Fe2TiO4 (C2/m), transition: Curie | r2SCAN+U fit to orders, Monte Carlo | Curie point from a fit to magnetic orderings 42 K; vs experiment: Fe2TiO4 (inverse spinel, Fd-3m): Curie temperature = 142 K (weak ferromagnetism from canted sublattices, approximate)